DFT results

compound, symmetry, system, functional, remark, net moment [μB per atom]
Pt7Ni, Fm-3m, (001) plane strained biaxially by -1%, PBEsol, doubtful, 0.23
ZnBeSe2, P3m1, -, r2SCAN, -, 0.00
Pt4B3, C2/c, -, r2SCAN, -, 0.00
K8AlSb4, Fd-3m, -, r2SCAN+rVV10, -, 0.07
In4GeTe4, I-4, -, r2SCAN+rVV10, -, 0.00
Fr2LiCrF6, P-3m1, -, r2SCAN+U, -, 0.30
TlCa2PuBr8, P2/m, -, r2SCAN+rVV10, -, 0.42
Sr2NiO3Br, P4/nmm, -, r2SCAN+rVV10, -, 0.14